formula; space group; method; result
AlZnRhIr; P4_2/mmc; DFT-PBEsol; volume of the conventional unit cell (8 atoms) 105.8 Å³
ferroselite (FeSe2); -; DFT-PBEsol; unit cell volume (6 atoms) 95.49 Å³
Mg2WSe5; P1; r2SCAN+rVV10; "volume of the unit cell 1802 Å³; number of atoms in the cell 80; volume per atom 22.52 Å³"
Fe3Na2P2Cl2; C2/c; DFT-PBEsol; "volume of the conventional unit cell 622.6 Å³; number of atoms in the cell 36"
CuY3; P4/mmm; DFT-PBEsol; unit-cell volume (4 atoms) 102.7 Å³
Sc3As2S; Immm; DFT-PBEsol; cell volume V (12 atoms) 226.9 Å³
WPBr; P-6m2; PBE+D3(BJ); "unit cell volume 106.6 Å³; number of atoms in the cell 6"
tetragonal WB; -; DFT-PBEsol; unit cell volume (Z = 8) 164.2 Å³
AlLa2Si2; Immm; DFT-HSE06; unit cell volume (10 atoms) 234.1 Å³
CO2; Pbcn; rev-vdW-DF2; unit cell volume (Z = 4) 174.6 Å³
Sn3Si3C4Ge2; P3m1; r2SCAN+rVV10; "unit cell volume 200.6 Å³; number of formula units Z 1"
Tb2Ir2Al; Immm; DFT-r2SCAN; unit cell volume (10 atoms) 201.8 Å³